Computed values

formula & space group & theory & lowest optical phonon at Γ (negative if imaginary) by a learned potential [cm⁻¹] & lowest phonon among the waves that double the cell (negative if imaginary) by a learned potential [cm⁻¹] & top of the phonon spectrum by a learned potential [cm⁻¹] \\
\hline
ZnMo$_2$O$_7$ & P2$_1$ & a learned potential, harmonic, on a structure that the potential relaxed and DFT didn't & 31 & -7 & 1012 \\